Simulation summary

SrZr(PO4)2 (space group P-1), interstitial O by hybrid DFT (HSE06) → (+1/+2) charge transition level above the VBM 0.33 eV, (+1/+2) charge transition level below the CBM 5.77 eV, (0/+1) charge transition level above the VBM 1.70 eV, (0/+1) charge transition level below the CBM 4.40 eV, (-2/0) charge transition level above the VBM 3.30 eV, (-2/0) charge transition level below the CBM 2.79 eV
B4PBiSb2 (space group R3m, #160) by DFT (r2SCAN) → volume per atom 17.1 Å^3/atom
Fr2Ni3S4 (space group Fmmm, #69), (110)-oriented surface, 5.1 Å film by HISS → magnetic moment per atom 0.22 μB per atom
CaNiSi2O6 (space group C2/c) by hybrid DFT (HSE06) → magnetic moment per atom 0.00 μB per atom